beta-MoB2 (R-3m) by DFT (r2SCAN) -> volume of the conventional unit cell (hexagonal axes) 164.1 Å³, number of atoms in the cell 18
Li3In2 (R-3m) by DFT (r2SCAN) -> volume of the conventional unit cell (hexagonal axes) 284.2 Å³, number of atoms in the cell 15
HfPb (No. 221) by DFT (PBEsol) -> volume of the conventional unit cell (2 atoms) 45.55 Å³
AgHg2AlS4 (No. 121) by DFT (r2SCAN) -> volume of the conventional unit cell 376.6 Å³, number of atoms in the cell 16
K2CdSbH (No. 11) by hybrid DFT (HSE06) -> volume of the conventional unit cell (10 atoms) 293.6 Å³, volume per atom 29.36 Å³
Ba2Sr2AsSbBr2 (No. 10) by PET-MAD-S 1.6 (machine-learned potential) -> volume of the conventional unit cell (8 atoms) 306.0 Å³
Ta6AgSn (No. 200) by TPSS -> volume of the conventional unit cell 144.9 Å³, number of formula units Z 1
BaAgBi (No. 187) by SCAN -> volume of the conventional unit cell 100.2 Å³, number of formula units Z 1
Rb2GaTiCl6 (C2/m) by r²SCAN+U+rVV10 -> volume of the conventional unit cell (Z = 2) 562.2 Å³, volume per atom 28.11 Å³
yttrium niobate (No. 4) by MACE-MPA-0 (machine-learned potential) -> volume of the conventional unit cell (12 atoms) 150.4 Å³
rock-salt BaS (Fm-3m) by DFT (LDA) -> volume of the conventional unit cell (8 atoms) 247.1 Å³, volume per atom 30.89 Å³
Ti3Zn2Al (P4/mmm) by hybrid DFT (HSE06) -> volume of the conventional unit cell (6 atoms) 93.55 Å³
MgCuO2 (No. 141) by MACE-MPA-0 (machine-learned potential) -> volume of the conventional unit cell 160.7 Å³, number of atoms in the cell 16
AuNiPdGe (P3m1) by DFT (PBEsol) -> volume of the conventional unit cell 58.67 Å³, number of atoms in the cell 4
YSn2Ge (No. 63) by DFT (r2SCAN) -> volume of the conventional unit cell (Z = 4) 393.8 Å³
AcZnPa2N5 (No. 140) by DFT (r2SCAN) -> volume of the conventional unit cell (36 atoms) 508.0 Å³, volume per atom 14.11 Å³
Si3Ge (No. 12) by PET-MAD-S 1.6 (machine-learned potential) -> volume of the conventional unit cell 332.4 Å³, number of formula units Z 4
CeCoSi (P4/nmm) by DFT (r2SCAN) -> volume of the conventional unit cell 111.4 Å³, number of formula units Z 2
CaZrO3 (Cm) by vdW-DF2 -> volume of the conventional unit cell 421.8 Å³, number of atoms in the cell 30, volume per atom 14.06 Å³
Cs4SnPb3I12 (No. 229) by DFT (PBEsol) -> volume of the conventional unit cell 1940 Å³, number of atoms in the cell 40, volume per atom 48.51 Å³
FeRhIr4 (No. 38) by DFT (r2SCAN) -> volume of the conventional unit cell 167.1 Å³, number of atoms in the cell 12
Cs4PF (Pmn21) by DFT (PBEsol) -> volume of the conventional unit cell 524.2 Å³, number of formula units Z 2
Y2ScCu (P4mm) by HSEsol -> volume of the conventional unit cell 98.96 Å³, number of formula units Z 1
Cu4BC3N2 (No. 156) by r²SCAN+rVV10 -> volume of the conventional unit cell 87.20 Å³, number of formula units Z 1
K3NaMg2Sn2 (No. 6) by DFT (r2SCAN) -> volume of the conventional unit cell 297.7 Å³, number of formula units Z 1
calcium ferrite-type NaRh2O4 by DFT (PBEsol) -> volume of the conventional unit cell 290.6 Å³, number of formula units Z 4, volume per atom 10.38 Å³
Sc5Ga3 (No. 193) by r²SCAN0 -> volume of the conventional unit cell (Z = 2) 338.4 Å³
Fe2VSi2 (No. 57) by DFT (PBE) -> volume of the conventional unit cell (20 atoms) 238.4 Å³
Mg2Al2Te4Se (No. 164) by rVV10 -> volume of the conventional unit cell 264.6 Å³, number of formula units Z 1, volume per atom 29.40 Å³
YMn2Ge2C (No. 123) by DFT (PBE) -> volume of the conventional unit cell 83.71 Å³, number of atoms in the cell 6
ZrSn2C3 (Imm2) by DFT (PBEsol) -> volume of the conventional unit cell 193.4 Å³, number of formula units Z 2
YbHg2P2 (No. 164) by hybrid DFT (HSE06) -> volume of the conventional unit cell (5 atoms) 113.3 Å³